{"compound": "Co3YRa2O7", "space_group": "P2/m, #10", "method": "r2SCAN+U", "energy above the convex hull [meV per atom]": 63, "DOS at the Fermi level [per eV per atom]": 0.07, "γ_band [mJ/(mol K²)]": 2.1, "D_calc [g/cm^3]": 7.58, "SOC-corrected formation energy [eV/atom]": -2.203}
{"compound": "Ni2V4C", "space_group": "Fd-3m, #227", "method": "r2SCAN", "energy above the convex hull [meV per atom]": 0.0, "crystal binding energy relative to isolated atoms [eV/atom]": 5.46, "DOS at the Fermi level [per eV per atom]": 0.25, "γ_band [mJ/(mol K²)]": 4.06, "D_calc [g/cm^3]": 6.90}
{"compound": "Hf2MoCo", "space_group": "P4/mmm", "method": "r2SCAN", "energy above the convex hull [meV per atom]": 123, "crystal binding energy relative to isolated atoms [eV/atom]": 5.92, "DOS at the Fermi level [per eV per atom]": 0.76, "γ_band [mJ/(mol K²)]": 7.12, "D_calc [g/cm^3]": 12.56, "SOC-corrected formation energy [eV/atom]": -0.158}
{"compound": "RbCuAm2S4", "space_group": "Cmcm", "method": "r2SCAN", "energy above the convex hull [meV per atom]": 0.0, "crystal binding energy relative to isolated atoms [eV/atom]": 4.30, "DOS at the Fermi level [per eV per atom]": 0.61, "γ_band [mJ/(mol K²)]": 11.44, "D_calc [g/cm^3]": 6.47, "SOC-corrected formation energy [eV/atom]": -1.696}
{"compound": "Pt3Mg3Y2La", "space_group": "Amm2, #38", "method": "r2SCAN", "energy above the convex hull [meV per atom]": 11, "crystal binding energy relative to isolated atoms [eV/atom]": 4.80, "DOS at the Fermi level [per eV per atom]": 0.70, "γ_band [mJ/(mol K²)]": 14.94, "D_calc [g/cm^3]": 8.19, "SOC-corrected formation energy [eV/atom]": -0.969}
{"compound": "GaCs3F7", "space_group": "P4/mbm, #127", "method": "r2SCAN", "energy above the convex hull [meV per atom]": 58, "crystal binding energy relative to isolated atoms [eV/atom]": 3.73, "DOS at the Fermi level [per eV per atom]": 0.88, "γ_band [mJ/(mol K²)]": 22.8, "D_calc [g/cm^3]": 4.59}
{"compound": "VMn3Rh4", "space_group": "Pmmm", "method": "r2SCAN", "energy above the convex hull [meV per atom]": 18, "crystal binding energy relative to isolated atoms [eV/atom]": 4.97, "DOS at the Fermi level [per eV per atom]": 0.43, "γ_band [mJ/(mol K²)]": 8.16, "D_calc [g/cm^3]": 9.33}
{"compound": "Y8Te", "space_group": "P-62m, #189", "method": "r2SCAN", "energy above the convex hull [meV per atom]": 16, "crystal binding energy relative to isolated atoms [eV/atom]": 4.25, "DOS at the Fermi level [per eV per atom]": 0.86, "γ_band [mJ/(mol K²)]": 18.27, "D_calc [g/cm^3]": 4.82, "SOC-corrected formation energy [eV/atom]": -0.334}
{"compound": "Rh4La3SrO12", "space_group": "Pm, #6", "method": "r2SCAN", "energy above the convex hull [meV per atom]": 0.0, "crystal binding energy relative to isolated atoms [eV/atom]": 5.73, "DOS at the Fermi level [per eV per atom]": 0.35, "γ_band [mJ/(mol K²)]": 16.6, "D_calc [g/cm^3]": 7.40}
{"compound": "TiMo4Cr", "space_group": "C2/m", "method": "r2SCAN", "energy above the convex hull [meV per atom]": 103, "crystal binding energy relative to isolated atoms [eV/atom]": 5.13, "DOS at the Fermi level [per eV per atom]": 0.55, "γ_band [mJ/(mol K²)]": 7.74, "D_calc [g/cm^3]": 8.92}
{"compound": "Ir6NiFe", "space_group": "P4/mmm, #123", "method": "r2SCAN", "energy above the convex hull [meV per atom]": 77, "crystal binding energy relative to isolated atoms [eV/atom]": 6.50, "DOS at the Fermi level [per eV per atom]": 0.98, "γ_band [mJ/(mol K²)]": 18.40, "D_calc [g/cm^3]": 19.29, "SOC-corrected formation energy [eV/atom]": -0.009}
{"compound": "NbPtBe", "space_group": "Pnma", "method": "r2SCAN", "energy above the convex hull [meV per atom]": 0.0, "crystal binding energy relative to isolated atoms [eV/atom]": 5.97, "DOS at the Fermi level [per eV per atom]": 0.62, "γ_band [mJ/(mol K²)]": 4.35, "D_calc [g/cm^3]": 12.09, "SOC-corrected formation energy [eV/atom]": -0.670}